Simulation summary

| compound | symmetry | functional | result |
|---|---|---|---|
| Tl2TiCl5 | Pmmm | r2SCAN+U+rVV10 | mh* along b 5.5 m_0; hole eff. mass (a direction) 8.8 m_0 |
| C8H5BrO4 | P-1 | r2SCAN+rVV10 | effective mass of holes in a direction inclined at 9° to [1−10] 2.6 m_0; effective mass of holes in a direction inclined at 16° to [110] 9.7 m_0 |
| Zn2FeTa2O8 | C2/c | r2SCAN+U | mh* along b 34 m_0 |
| Cd2Si(P2O7)2 | C2/c | r2SCAN | mh* along b 4.5 m_0; mh* (3° from a) 18 m_0 |
| Tl2PbIn2Cl6 | C2/m | r2SCAN+rVV10 | mh* along b 0.86 m_0; mh* (19° from a) 0.99 m_0; hole mass 19° off the ab-plane normal 9.5 m_0 |
| LaZnAl11O19 | P63mc | r2SCAN | hole effective mass mh* in the (001) plane 3.8 m_0; c-axis hole mass mh,c 32 m_0 |
| Ag2Mo2O7 | C2/m | r2SCAN | hole mass 21° off the ab-plane normal 1.1 m_0; mh* along b 5.3 m_0; effective mass of holes in a direction inclined at 11° to [10−1] 11 m_0 |
| CsKEu2Sb2 | P4mm | r2SCAN+rVV10 | hole effective mass mh* in the (001) plane 35 m_0 |
| CaCuF5 | P2_1/c | r2SCAN | mh* along b 5.0 m_0; hole effective mass perpendicular to the bc plane 33 m_0 |
| Cu2MgSi4O12 | P-1 | r2SCAN | mh* (2° from a) 8.2 m_0; mh* (8° from c) 16 m_0; hole effective mass mh* at 3° from the b* axis 20 m_0 |
| KNaEuNbO5 | P4/nmm | r2SCAN | hole effective mass mh* in the (001) plane 3.9 m_0 |
| CsTl4Br5 | Immm | r2SCAN+rVV10 | mh* along b 0.54 m_0; hole eff. mass (a direction) 0.68 m_0; c-axis hole mass mh,c 4.8 m_0 |